Computed values

formula, space group, system, theory, result
hexagonal SrSnSi₃O₉, "P6̄c2, No. 188", "(0001)-oriented surface, terminated by half a plane of SrSn over 3 O, from the bulk band edges", DFT (r2SCAN), surface electron affinity 2.08 eV
rhombohedral PbSnSSe, "R3m, No. 160", +2.4% biaxial strain parallel to (0001), DFT (r2SCAN), lowest optical phonon at the zone centre (negative if imaginary) -70.09 cm⁻¹
CaIn2S4, Cmcm, -, DFT (r2SCAN), "electrons per atom (filled shells, In 5s) 0.9; band centre from the valence band top (filled shells, In 5s) -5.82 eV; electrons per atom (filled shells, In 5p) 1.5; electrons per atom (filled shells, S 3p) 4.9; band centre from the valence band top (filled shells, S 3p) -1.86 eV"
CuMoO₄-III, -, at a temperature of 600 K, DFT (r2SCAN), median speed (heat carriers along the worst direction) 1.5 km/s; median lifetime (heat carriers along the worst direction) 3.1 ps
tetragonal Ag₂MnAlSe₄, "I4̄, No. 82", "(110)-oriented surface, terminated by Se over AgAl and, on the other side, terminated by Se over AgMn", r2SCAN+rVV10, mean surface energy 0.55 J/m²; mean tensile surface stress averaged over directions 0.3 N/m
monoclinic LaPtAu, "C2/m, No. 12", -, DFT (r2SCAN), formation energy -1.02 eV per atom
monoclinic Sc₈Ga₂Bi, "C2/m, No. 12", -, DFT (r2SCAN), elastic constant (C44) 47.1 GPa; elastic constant (C55) 21.8 GPa; elastic constant (C66) 54.6 GPa; elastic constant (C15) -1.6 GPa; elastic constant (C25) 11.1 GPa; elastic constant (C35) -16.2 GPa
triclinic C₉H₁₂Cl₂NO₄P, "P1̄, No. 2", -, r2SCAN+rVV10, field gradient Vzz (P) -8.79 ×10²¹ V/m²; field gradient's asymmetry (P) 0.49; field gradient Vzz (N) -4.65 ×10²¹ V/m²; field gradient's asymmetry (N) 0.06; quadrupole coupling size (N) 2.30 MHz; highest NQR line (N) 1.76 MHz
Ba2GaSn, Amm2, -, DFT (r2SCAN), "density of states within about 0.2 eV of the Fermi level 0.718 states/eV per atom; mean Fermi velocity 2.196 10⁵ m/s; Drude plasma energy (mean over directions) 1.750 eV; resistivity times mean free path, ρλ (mean over directions) 42.84 10⁻¹⁶ Ω m²"
C22H22MnN8O6S2, P-1, -, r2SCAN+rVV10, electron density of states mass 7.2 m_e; effective density of conduction states at 300 K 4.8e+20 per cm³; distance to the next conduction band of its spin 0.94 eV; distance to the conduction bottom of the other spin 0.01 eV; hole density of states mass 14 m_e; effective density of valence states at 300 K 1.3e+21 per cm³
monoclinic Ac₂FeRhO₆, "P2₁/c, No. 14", -, r2SCAN+U, mean Bader basin volume (Fe) 7.2 Å³; mean Bader basin volume (Rh) 11.3 Å³; mean Bader basin volume (Ac) 19.9 Å³; mean Bader basin volume (O) 11.7 Å³
rhombohedral Pd₃PtIn₄, "R3̄m, No. 166", -, DFT (r2SCAN), absorption of a small sphere in water (400 to 700 nm) 28 μm²/μm³; absorption of a small sphere in water (700 to 1350 nm) 3.9 μm²/μm³